First-principles data

Cd₃MnS₄ (No. 38); PET-OMat-S (machine-learned potential); volume of the unit cell (16 atoms): 400.6 Å³
α-AlF₃ (No. 167); r2SCAN meta-GGA; unit cell volume (hexagonal axes, 24 atoms): 258.1 Å³; volume per atom: 10.76 Å³
OsO2 (P42/mnm); r2SCAN meta-GGA; unit-cell volume: 64.20 Å³; number of formula units Z: 2
Ba2F5 (Ibam); r2SCAN+SOC; conventional cell volume: 471.3 Å³; number of atoms in the cell: 28; volume per atom: 16.83 Å³
CsBeP (No. 194); r2SCAN meta-GGA; unit cell volume (Z = 2): 145.9 Å³
La3BiTe2 (C2/m); HSE06 hybrid DFT; unit cell volume (12 atoms): 415.0 Å³; volume per atom: 34.58 Å³
Zr₄GaC₂S (No. 187); vdW-DF3-opt1; volume of the unit cell: 127.6 Å³; number of formula units Z: 1
NbRuSb half-Heusler; r2SCAN meta-GGA; conventional cell volume: 233.9 Å³; number of formula units Z: 4; volume per atom: 19.49 Å³
Sn₂GeSiO₈ (No. 82); rigid-ion Morse (force field); unit-cell volume: 251.8 Å³; number of formula units Z: 2
InGaNSb (No. 25); DFT (PBE); cell volume V: 86.93 Å³; number of formula units Z: 1
Pb₂MgTeO₆ (No. 146); r2SCAN meta-GGA; volume of the conventional unit cell (hexagonal axes, Z = 3): 384.9 Å³
Au3Cu2 (Immm); DFT (PBEsol); cell volume V: 148.0 Å³; number of formula units Z: 2; volume per atom: 14.80 Å³
Cs₃RbSb₂F₁₀ (No. 38); DFT (PBEsol); volume of the unit cell: 664.7 Å³; number of formula units Z: 2; volume per atom: 20.77 Å³
KZn₄As₃ (No. 123); r2SCAN meta-GGA; cell volume (Z = 1): 174.2 Å³; volume per atom: 21.77 Å³
YHfGe2N5 (P21/m); r2SCAN meta-GGA; cell volume (Z = 2): 238.9 Å³
Ga₂TeS₂ (No. 9); r2SCAN+rVV10; unit cell volume (Z = 4): 484.2 Å³
Zn₈S₅Te₃ (No. 156); DFT (PBEsol); volume of the unit cell: 357.3 Å³; number of formula units Z: 1; volume per atom: 22.33 Å³
Ni₃CN (No. 63); DFT (PBEsol); conventional cell volume (Z = 4): 169.3 Å³
Fe₂NiB₂ (No. 10); HSE06 hybrid DFT; volume of the conventional unit cell (5 atoms): 45.68 Å³
Cd2Zn2STe2Se (Pm); HSE06 hybrid DFT; conventional cell volume: 224.2 Å³; number of atoms in the cell: 8
V₄Nb₂MoWTe₁₆ (No. 38); rVV10; volume of the conventional unit cell (48 atoms): 1291 Å³; volume per atom: 26.89 Å³
AsI7 (P-421m); r2SCAN+rVV10; unit-cell volume: 780.6 Å³; number of atoms in the cell: 16; volume per atom: 48.79 Å³
Si₃P₄ (No. 227); r2SCAN+rVV10; unit cell volume: 950.3 Å³; number of atoms in the cell: 56
P2S (P3121); optB86b-vdW; unit cell volume (Z = 3): 209.9 Å³; volume per atom: 23.32 Å³